Simulation summary

compound	symmetry	method	remark	result
HgCd3As2Br2	#10	r2SCAN+rVV10	-	volume of the conventional unit cell 228.3 Å³; number of formula units Z 1
In2AlBP4	#38	DFT-PBEsol	-	cell volume V (Z = 2) 323.0 Å³; volume per atom 20.19 Å³
CuNiSn4	#166	HISS	-	unit cell volume (hexagonal axes) 374.4 Å³; number of atoms in the cell 18
LaGe2NbO6	#38	SevenNet-0+D3(BJ) (machine-learned potential)	-	volume of the conventional unit cell 342.1 Å³; number of formula units Z 2; volume per atom 17.10 Å³
MoNi	#123	SevenNet-0 (machine-learned potential)	doubtful: it relaxed to a cell whose proportions differ from the given one's by over 8%	unit cell volume 26.56 Å³; number of formula units Z 1; volume per atom 13.28 Å³
Sr8Si3GeO16	#1	DFT-HSE06	-	unit cell volume 401.3 Å³; number of formula units Z 1
RuTcI4Cl2	#12	HSE06+D3	-	unit cell volume 466.6 Å³; number of atoms in the cell 16
KAgO2	#12	DFT-r2SCAN	-	unit cell volume 130.1 Å³; number of formula units Z 2
Al2CS	#122	PBEsol+D3	-	cell volume (16 atoms) 242.9 Å³
tungsten telluride	#160	rVV10	-	unit-cell volume (hexagonal axes, 9 atoms) 240.8 Å³; volume per atom 26.76 Å³
FeCu2Zn4	I4/mmm	DFT-PBEsol	-	unit-cell volume (Z = 2) 189.4 Å³
Th4N4Se3	#38	DFT-r2SCAN	-	volume of the unit cell (22 atoms) 460.0 Å³
CuNiO2	#12	DFT-HSE06	doubtful: it relaxed to a cell whose proportions differ from the given one's by over 8%	volume of the conventional unit cell (Z = 2) 83.12 Å³
Au3PS4	I-42m	DFT-PBEsol	-	volume of the unit cell 327.1 Å³; number of formula units Z 2
cubic double perovskite Ba2YIrO6	-	DFT-r2SCAN	-	unit cell volume (40 atoms) 583.6 Å³
TaNbW2O8	#6	PET-OMAD-S (machine-learned potential)	-	volume of the unit cell 135.8 Å³; number of formula units Z 1
AsSeBr	P63mc	HSE06+D3	-	cell volume 155.6 Å³; number of formula units Z 2
Ga3NAs2	P3m1	DFT-r2SCAN	-	unit cell volume 226.1 Å³; number of atoms in the cell 12; volume per atom 18.84 Å³
LiBiAl6V8O32	#146	r2SCAN+rVV10	-	cell volume (hexagonal axes, Z = 3) 1744 Å³; volume per atom 12.11 Å³
Fe3In	#221	rSCAN	-	cell volume V (4 atoms) 55.23 Å³
Cu2Sn3Cl8	#12	r2SCAN+rVV10	-	unit-cell volume 674.7 Å³; number of formula units Z 2; volume per atom 25.95 Å³
HfSe2	R-3m	HSE06+D3	-	cell volume (hexagonal axes) 220.0 Å³; number of atoms in the cell 9
chalcopyrite copper gallium selenide	-	DFT-PBEsol	-	unit-cell volume 344.3 Å³; number of atoms in the cell 16
Ba3As	#166	r2SCAN+rVV10	-	volume of the unit cell (hexagonal axes, 12 atoms) 672.7 Å³
Mo2P3	#187	rev-vdW-DF2	-	cell volume V 77.70 Å³; number of formula units Z 1
indium titanate	#63	PET-OMat-S (machine-learned potential)	-	unit-cell volume 442.2 Å³; number of atoms in the cell 32; volume per atom 13.82 Å³
Pb2Be2S3Se	R3m	MACE-MPA-0+D3(BJ) (machine-learned potential)	doubtful: it relaxed to a cell whose proportions differ from the given one's by over 8%	conventional cell volume (hexagonal axes) 498.0 Å³; number of formula units Z 3
Re4OsC	Pmm2	DFT-r2SCAN	-	unit cell volume (12 atoms) 156.1 Å³; volume per atom 13.01 Å³
PtZn2	#139	SCAN	-	conventional cell volume (6 atoms) 83.95 Å³
Ge2BiSbTe5	#160	optB88-vdW	-	unit cell volume (hexagonal axes) 904.7 Å³; number of formula units Z 3
LaBiS	P4/nmm	DFT-PBEsol	-	volume of the unit cell 161.8 Å³; number of formula units Z 2; volume per atom 26.97 Å³
BaSrHfS4	#63	DFT-HSE06	-	unit cell volume (28 atoms) 747.6 Å³; volume per atom 26.70 Å³